With r2SCAN with HSE06 band edges, we obtain for H at an interstitial site (H_i) in α-Li5AlO4 a transition level (-/+) above Ev of 4.12 eV and a transition level (-/+) below Ec of 2.50 eV. Calculations on S on O's site next to interstitial F in monoclinic HfO2 (P21/c) with PBE0 (remark: S_O–F_i can rearrange into a lower defect) yield a double donor level (+/2+) above Ev of 2.14 eV and a transition level (-/+) above Ev of 3.12 eV.